* IrCrHf2 in Fm-3m, #225: r2SCAN perceptual lightness L* 77, colour parameter a* -1, b* 1, C* 2
* Ca2Pd4AuSb3 in P-4m2: r2SCAN perceptual lightness L* 76, colour parameter a* 3, b* 10, C* 11
* YCu11Zn in C2/m: r2SCAN perceptual lightness L* 83, colour parameter a* 4, b* 4, C* 6
* Pt3Sb in Cmmm, #65: r2SCAN perceptual lightness L* 82, colour parameter a* -1, b* -1, C* 2
* In4Ag2Zr3 in C2/m, #12: r2SCAN perceptual lightness L* 72, colour parameter a* 3, b* 0.00, C* 3
* Al3Ir2 in P-3m1, #164: r2SCAN perceptual lightness L* 80, colour parameter a* -2, b* 15, C* 15
* Ni2ZnGa in P4/mmm: r2SCAN perceptual lightness L* 75, colour parameter a* 0.00, b* 12, C* 12
* IrRh6Ti in Fm-3m, #225: r2SCAN perceptual lightness L* 89, colour parameter a* 1, b* 2, C* 3
* ZrScY2P4 in P2/m, #10: r2SCAN perceptual lightness L* 68, colour parameter a* -2, b* -2, C* 3
* TaSe in R-3m: r2SCAN+rVV10 perceptual lightness L* 73, colour parameter a* -3, b* -1, C* 3
* GaRuNiHf in F-43m, #216: r2SCAN perceptual lightness L* 73, colour parameter a* 1, b* -3, C* 3
* CuPdLaGe2 in I-4m2, #119: r2SCAN perceptual lightness L* 72, colour parameter a* -1, b* 2, C* 2
* AlGaAg2Sc4 in R-3m, #166: r2SCAN perceptual lightness L* 74, colour parameter a* 0.00, b* 5, C* 5
* CuScGeTe3 in Cmcm: r2SCAN+rVV10 perceptual lightness L* 76, colour parameter a* -1, b* 2, C* 2
* TiRh2 in Cmmm: r2SCAN perceptual lightness L* 83, colour parameter a* 0.00, b* 0.00, C* 1
* SnRhSr in C2/m, #12: r2SCAN perceptual lightness L* 78, colour parameter a* 1, b* 9, C* 9